Computed values

| formula | functional | remark | result | observed |
|---|---|---|---|---|
| P-3m1 AgScSe2 (10-10)/Fm-3m Li2O (111) stack | r2SCAN+rVV10 with HSE06 band edges | - | valence offset (film less substrate) -0.20 eV; conduction offset (film less substrate) -5.51 eV | - |
| Fd-3m ZnGa2O4(110) on F-43m ScNiSb(110) | r2SCAN+rVV10 with HSE06 band edges | - | valence offset (film less substrate) -3.66 eV; conduction offset (film less substrate) 0.403 eV | - |
| P3_121 GaPO4 (0001)/R-3c Al2O3 (0001) stack | r2SCAN+rVV10 with HSE06 band edges | - | valence offset (film less substrate) -0.931 eV; conduction offset (film less substrate) -2.41 eV | - |
| Fm-3m Ar(100) on Fd-3m Si(100) | r2SCAN+rVV10 with HSE06 band edges | - | valence offset (film less substrate) -5.91 eV; conduction offset (film less substrate) 3.38 eV | - |
| F-43m GaAs(110) on P-4m2 AlGaAs2(112) [zincblende (110)], fit 2 | DFT-HSE06 | not checked against measurements | valence offset (film less substrate) 0.25 eV; conduction offset (film less substrate) -0.18 eV | the interface of GaAs with Ga0.5Al0.5As: valence band offset 210 meV (GaAs's edge is the higher, deduced from modulation-doped p-channel heterojunction) |
| I-42d CuInTe2 (001)/F-43m InAs (100) stack, lattice match 2 | r2SCAN+rVV10 with HSE06 band edges | not checked against measurements | valence offset (film less substrate) 0.48 eV; conduction offset (film less substrate) 1.02 eV | - |
| I4_1/amd TiO2 (101)/P4_2/mnm ZnF2 (100) stack | r2SCAN+rVV10 with HSE06 band edges | - | valence offset (film less substrate) 1.70 eV; conduction offset (film less substrate) -0.86 eV | - |
| R3m Ga3PO7 (11-20)/F-43m CdTe (110) stack | r2SCAN+rVV10 with HSE06 band edges | - | valence offset (film less substrate) -2.64 eV; conduction offset (film less substrate) 1.53 eV | - |
| R-3m RbHoO2 (0001)/P6_3/mmc InGaO3 (0001) stack, lattice match 2 | r2SCAN+rVV10 with HSE06 band edges | 4f levels left out | valence offset (film less substrate) 3.04 eV; conduction offset (film less substrate) 4.81 eV | - |
| Fm-3m CrN (100)/P4/nmm SrHCl (001) stack | r2SCAN+rVV10 with HSE06 band edges | - | valence offset (film less substrate) 2.58 eV; conduction offset (film less substrate) -0.84 eV | - |
| Pca2_1 Bi2MoO6 (120)/I-42d CuGaSe2 (103) stack | r2SCAN+rVV10 with HSE06 band edges | - | valence offset (film less substrate) -1.98 eV; conduction offset (film less substrate) -0.297 eV | - |
| Fddd Sc2Te3 (001)/P4mm BaTiO3 (110) stack | r2SCAN+rVV10 with HSE06 band edges | - | valence offset (film less substrate) 3.01 eV; conduction offset (film less substrate) 0.0539 eV | - |
| R-3 CaSnF6 (01-12)/R-3 CaPtF6 (01-12) stack | r2SCAN+rVV10 with HSE06 band edges | - | valence offset (film less substrate) -2.26 eV; conduction offset (film less substrate) 1.07 eV | - |
| F-43m ZnS (110)/I-42d ZnGeP2 (110) stack | DFT-HSE06 | not checked against measurements | valence offset (film less substrate) -1.26 eV; conduction offset (film less substrate) 0.28 eV | - |
| Pa-3 RuSe2 (100)/P4_2/mnm GeO2 (100) stack, lattice match 2 | r2SCAN+rVV10 with HSE06 band edges | - | valence offset (film less substrate) 2.55 eV; conduction offset (film less substrate) 0.0268 eV | - |
| Ima2 Ca2Al2O5 (110)/C2/m As2Te3 (100) stack | r2SCAN+rVV10 with HSE06 band edges | - | valence offset (film less substrate) 0.03 eV; conduction offset (film less substrate) 4.65 eV | - |
| F-43m BeTe (110)/Fm-3m Mg2Sn (110) stack | r2SCAN+rVV10 with HSE06 band edges | - | valence offset (film less substrate) -0.669 eV; conduction offset (film less substrate) 1.67 eV | - |
| Fm-3m CaO(100) on Fd-3m ZnAl2S4(110) | r2SCAN+rVV10 with HSE06 band edges | - | valence offset (film less substrate) 0.362 eV; conduction offset (film less substrate) 2.26 eV | - |
| Pm-3m CsHgF3 (100)/P4_2/mnm MgF2 (100) stack | r2SCAN+rVV10 with HSE06 band edges | - | valence offset (film less substrate) 1.45 eV; conduction offset (film less substrate) -5.85 eV | - |
| F-43m AlSb (110)/Pnma CaSnO3 (100) stack | r2SCAN+rVV10 with HSE06 band edges | - | valence offset (film less substrate) 2.49 eV; conduction offset (film less substrate) -0.17 eV | - |
| P-43m Cu3VSe4 (110)/P2_1/c LaTaO4 (100) stack | r2SCAN+rVV10 with HSE06 band edges | - | valence offset (film less substrate) 2.48 eV; conduction offset (film less substrate) -0.82 eV | - |
| F-43m GaAs (110)/I4_1/amd HfSiO4 (101) stack | r2SCAN+rVV10 with HSE06 band edges | - | valence offset (film less substrate) 2.56 eV; conduction offset (film less substrate) -3.42 eV | - |
| F-43m CdS (110)/C2/c Al2Ge2O7 (110) stack | r2SCAN+rVV10 with HSE06 band edges | - | valence offset (film less substrate) 1.70 eV; conduction offset (film less substrate) -1.85 eV | - |
| Pmn2_1 AgCu2PS4 (110)/P3_121 BaZnO2 (0001) stack | r2SCAN+rVV10 with HSE06 band edges | - | valence offset (film less substrate) 1.71 eV; conduction offset (film less substrate) 0.23 eV | - |
| Pca21 ZrO2(100) on P63mc ZnO(10-10), fit 2 | r2SCAN+rVV10 with HSE06 band edges | - | valence offset (film less substrate) -1.13 eV; conduction offset (film less substrate) 1.85 eV | - |
| P6_3mc CdSe (10-10)/Fm-3m PbS (111) stack | r2SCAN+rVV10 with HSE06 band edges | - | valence offset (film less substrate) -1.13 eV | - |
| Fm-3m CsF(110) on Imma Zn2SnO4(010) [spinel (110)], fit 2 | r2SCAN+rVV10 with HSE06 band edges | - | valence offset (film less substrate) -2.05 eV; conduction offset (film less substrate) 2.48 eV | - |
| F-43m AlSb (110)/Ibam Ba2ZnSb2 (010) stack | r2SCAN+rVV10 with HSE06 band edges | - | valence offset (film less substrate) -0.470 eV; conduction offset (film less substrate) 0.469 eV | - |
| P-3m1 MgBr2 (0001)/R-3m KPrO2 (0001) stack | r2SCAN+rVV10 with HSE06 band edges | 4f levels left out | valence offset (film less substrate) -4.88 eV; conduction offset (film less substrate) -4.44 eV | - |
| P6_3/mmc BN (0001)/P2_12_12_1 GeF2 (101) stack | r2SCAN+rVV10 with HSE06 band edges | - | valence offset (film less substrate) 0.0395 eV; conduction offset (film less substrate) 0.415 eV | - |
| I-42m Cu2CdSiTe4 (001)/Fm-3m PbS (100) stack | r2SCAN+rVV10 with HSE06 band edges | - | valence offset (film less substrate) 0.32 eV | - |
| R-3m RbErO2(10-14) on R-3m NaTmS2(0001) | r2SCAN+rVV10 with HSE06 band edges | 4f levels left out | valence offset (film less substrate) -0.595 eV; conduction offset (film less substrate) 1.33 eV | - |